* Sr2CrTaO6 [I4/m]: r2SCAN+U average volume per atom 12 Å³ per atom
* 21R-SiC, Si-site As, Wyckoff position 3a (0, 0, 0.62): HSE trap level Et − Ev (+/0) 2.67 eV, trap depth Ec − Et (+/0) 0.07 eV; vs experimental value: SiC (4H, P63mc): defect level below the conduction band 127 meV (for As, donor, cubic site), defect level below the conduction band 67 meV (for As, donor, hexagonal site, Hall effect)
* Li2ZnSnSe4 [Pc]: r²SCAN largest longitudinal piezoelectric stress constant 0.16 C/m2, maximum longitudinal piezoelectric strain constant 3.7 pC/N, largest shear piezoelectric strain coefficient 7.8 pC/N, unsigned hydrostatic piezo coefficient dh 0.9 pC/N, maximum g33 over all directions 50.3 mV m/N, highest electromechanical coupling constant K² (thickness mode) 0.5 %
* NaBeP [P-6m2]: PET-OMAD-S (machine-learned potential) (remark: without LO-TO splitting) highest phonon wavenumber at q = 0 (without LO–TO splitting) 646 cm^-1
* SrCaAl2Si2O8F2 [C2], -2.25% biaxial strain in the (010) plane: r²SCAN min. optical phonon freq. at Γ (imag. as negative) 73.07 cm^-1, direction-averaged optical dielectric constant 2.814, directionally averaged long-wavelength refractive index 1.677
* Cs2RbVCl6 [Fm-3m]: r2SCAN+U+rVV10 3p-projected electron count per Cl site in the occupied bands 5.6, centre of gravity of the occupied Cl 3p states with respect to the top of the valence band -2.14 eV
* ordered HgS0.2Te0.8 [Imm2]: Stillinger-Weber (force field) average volume per atom 32 Å³ per atom
* Li2Cu2ZrS4 [C2/m]: r²SCAN distance to the convex hull 21 meV per atom, atomization energy per atom 4.37 eV/atom, theoretical density 3.89 g/cm^3
* ScTiPt2 [Pmma]: HSE E_form -1.2 eV/atom
* TiSi2 (010) (Cmcm) contact on BaAl2Te4 (100), coincidence cell 2: r2SCAN+rVV10 with HSE06 band edges (remark: this method failed a lab check: a barrier's change between two metals on one substrate) Ec − EF at the interface 0.686 eV, EF − Ev at the interface 1.33 eV
* Ga7Sn [Fm-3m]: r²SCAN ε′(633 nm) -57, optical dielectric constant (imaginary part, 633 nm) 22
* ScMgZrZn [P4mm]: r²SCAN intensity reflection coefficient at 450 nm 56 %, intensity reflection coefficient at 550 nm 56 %, intensity reflection coefficient at 633 nm 59 %, intensity reflection coefficient at 650 nm 58 %
* RbK3Mg2Ge2 [Pm]: r2SCAN + spin-orbit coupling spin splitting ΔEVB 0.00 meV, conduction-band spin splitting Δc 0.00 meV, SOC-induced spin-splitting parameter α (conduction band) 0.06 eV Å
* Zr6MnTe2 [P-62m], (10-10) surface plane, terminated by Zr over Te: r²SCAN out-of-plane displacement of outer zirconium atoms (positive away from the slab centre) -0.37 Å
* ZrF4 [P42/m]: r²SCAN distance to the convex hull 0.0 meV per atom, atomization energy per atom 5.89 eV/atom, theoretical density 4.58 g/cm^3; vs experimental value: ZrF4 (C2/c): cohesive energy 5.85 eV per atom (heats of formation); ZrF4 (monoclinic, C2/c): density 4.6 g/cm³ (single crystal)
* LaIrGe2 [Cmcm]: r²SCAN stiffness matrix element C44 47.2 GPa, stiffness matrix element C55 29.8 GPa, stiffness matrix element C66 47.3 GPa
* Mg3V2O8 [Cmce]: r²SCAN E_form -2.8 eV/atom
* Rb2Zn3Mo6O16 [P-3m1]: r²SCAN average volume per atom 13 Å³ per atom
* Al2(CN2)3 [R-3c]: r²SCAN theoretical density 2.47 g/cm^3, E_hull (compound itself excluded from the hull) 70 meV per atom, atomization energy per atom 5.87 eV/atom
* Hf3Ir2Zn [Cmmm]: r²SCAN Fermi-level density of states g(EF) in the presence of SOC 0.61 per eV per atom, binding energy per atom relative to free atoms (SOC included) 6.13 eV/atom
* SrGe2 [Pnma], (001) surface plane, terminated by Sr over 2 Ge: r²SCAN direction-averaged surface stress (tensile positive) 0.3 N/m
* LaY2RhAl3Si2 [Amm2]: r²SCAN minimum Rh–Al interatomic distance 2.62 Å, minimum Al–Si interatomic distance 2.68 Å, minimum Y–Rh interatomic distance 2.86 Å, minimum La–Rh interatomic distance 2.97 Å
* Ba5Ti2N6 [P-1]: r²SCAN minimum Ti–N interatomic distance 1.88 Å, minimum Ba–N interatomic distance 2.61 Å
* Cs3KZn2H8 [P-3m1]: r²SCAN distance to the convex hull 21 meV per atom, atomization energy per atom 2.07 eV/atom, theoretical density 3.32 g/cm^3
* LaYCo10 [Pmmm]: r²SCAN La atomic magnetic moment μ(La) -0.26 μ_B, Y atomic magnetic moment μ(Y) -0.25 μ_B
* MgBr2 (0001)/ScAlN2 (010) [wurtzite (10-10)] interface: r2SCAN+rVV10 work per unit area to separate the interface into two free surfaces 0.365 J/m^2, shortest nearest-neighbour distance across the interface 3.20 Å, interface dipole potential -0.501 eV
* Zr2NiSi4SbTe [P4mm]: r²SCAN theoretical density 5.92 g/cm^3, E_hull (compound itself excluded from the hull) 11 meV per atom, atomization energy per atom 5.03 eV/atom, N(EF) 0.20 per eV per atom
* K4Nb2S11 [Pca21], using the r2SCAN-rVV10 relaxed structure: DD-r2SCANH with r2SCAN's spin-orbit coupling calculated band gap 3.0 eV
* La3Pd3Al [Cmcm]: r²SCAN ε′(633 nm) -7.8, optical dielectric constant (imaginary part, 633 nm) 15
* AgCuCdGeSe4 [I-4], interstitial H, defect formation energy minimized over growth conditions: r2SCAN+rVV10 with HSE06 band edges midgap formation energy 1.39 eV
* CsAgMgS2 [Cmme]: r2SCAN+rVV10 DOS effective mass md* of the conduction band 0.44 m_0, effective density of states for electrons at T = 300 K 7.4e+18 cm⁻³, energy distance from the lowest conduction band to the next 0.50 eV, valence-band hole effective mass 0.79 m_0, density-of-states mass md* for holes 2.0 m_0, effective valence band density of states (300 K) 7.2e+19 cm⁻³
* PdAu6Zn [I4/mmm]: r²SCAN stiffness matrix element C11 174 GPa, stiffness matrix element C12 154 GPa, stiffness matrix element C13 136 GPa, stiffness matrix element C33 159 GPa, stiffness matrix element C44 17.0 GPa, stiffness matrix element C66 49.3 GPa